{"formula": "CuIn2Se3I", "sg": "Cm", "xc": "HSE06+D3", "cell volume (14 atoms) [Å³]": 383.6}
{"formula": "tetragonal NaLiCu₂TiSe₄", "sg": "P-42m, no. 111", "xc": "DFT-PBEsol", "volume of the unit cell [Å³]": 206.0, "number of atoms in the cell": 9, "volume per atom [Å³]": 22.89}
{"formula": "monoclinic SbF₃ (antimony trifluoride)", "sg": "C2/c, no. 15", "xc": "HSE06+D3", "unit cell volume (Z = 4) [Å³]": 293.3}
{"formula": "CdScPuO6", "sg": "P-31c", "xc": "r2SCAN+U", "unit-cell volume (Z = 2) [Å³]": 241.4}
{"formula": "monoclinic C₄H₂N₄S₄", "sg": "C2/c, no. 15", "xc": "rVV10", "conventional cell volume (56 atoms) [Å³]": 790.2, "volume per atom [Å³]": 14.11}
{"formula": "Ni8As2P", "sg": "Immm", "xc": "DFT-r2SCAN", "unit cell volume (Z = 2) [Å³]": 251.2}
{"formula": "orthorhombic Co₈Zn₅B₄", "sg": "Cmmm, no. 65", "xc": "DFT-PBE", "conventional cell volume [Å³]": 344.8, "number of atoms in the cell": 34, "volume per atom [Å³]": 10.14}
{"formula": "trigonal ZrTe₂O₈", "sg": "P-3m1, no. 164", "xc": "PBE+D3(BJ)", "cell volume [Å³]": 189.5, "number of formula units Z": 1}